With rev-vdW-DF2, we obtain for PtNb2S6 in C2/m (at p = 4.5 GPa) a density of states within about 0.2 eV of the Fermi energy of 0.162 states/eV per atom.

With PBEsol, we obtain for neutral antisite barium on the calcium sublattice (Ba_Ca) in Ba7Ca in Fm-3m (barium-rich, 32 atoms/cell) an energy of formation of 0.08 eV.

With r2SCAN+rVV10, we obtain for Ba2RhCu in P63/mmc (remark: metallic, and in good metals electrons carry most of the heat) a bulk modulus divided by modulus of rigidity of 3.70, a longitudinal sound velocity vL of 2.42 km/s, a transverse elastic wave velocity vt of 1.08 km/s, an average speed of sound of 1.22 km/s, a Debye characteristic temperature of 111 K and a minimum phonon thermal conductivity of 0.24 W m-1 K-1.

With r2SCAN+rVV10, we obtain for a film of fcc Cu(110) on orthorhombic LaYO3(001) a shortest nearest-neighbour distance across the interface of 2.02 Å.

Calculations on a (110)-oriented surface of Ruddlesden-Popper Sr2TiO4 with r²SCAN yield a specific surface energy of 1.00 J/m^2.

With r²SCAN, we obtain for Mn2AlB2 in P4/mbm a CIE L* of 77, a colour parameter a* of -2, a b* of 7 and a chroma C* of 7.

Calculations on 4H-SiC with r2SCAN (on a learned potential's structures, which DFT didn't relax again where its forces were small, with any size correction from that potential's own relaxations) yield a copper interstitial migration energy along the most favorable pathway of 1.65 eV.

Calculations on Y2CuSi in P21/m with r²SCAN yield a logarithmic derivative of the magnetic moment with respect to volume of 0.33 and a bulk modulus under hydrostatic loading of 79.0 GPa.

Calculations on HfPt3S8 in P-3m1 (-1.5% (0001) biaxial strain) with HSE06+D3(BJ) yield a wavenumber of the lowest-lying optical phonon at the Brillouin zone centre (negative if imaginary) of 28.37 cm-1.

Calculations on cubic CdS(100) on cubic CuI(100), lattice match 2 with r2SCAN+rVV10 with HSE06 band edges yield a valence-band edge of CdS above that of CuI of -1.56 eV and a conduction-band edge of CdS above that of CuI of -2.00 eV.

With r²SCAN, we obtain for Sr4Pd3Au in Pmm2 a 450 nm reflectance of 44 %, a 550 nm reflectance of 48 %, a 633 nm reflectance of 49 % and a 650 nm reflectance of 49 %.

With PBEsol+SOC, we obtain for VRuPtAu in Pmmm a magnetic moment per atom of 0.11 μB/atom.